Simulation summary

MoVGa2O6 [C2/c, no. 15]; r2SCAN+U; Mo 4d orbital occupancy per atom: 4.0; VBM-referenced center of mass of the occupied Mo 4d partial DOS: -2.61 eV; O 2p orbital occupancy per atom: 5.0; VBM-referenced center of mass of the occupied O 2p partial DOS: -3.99 eV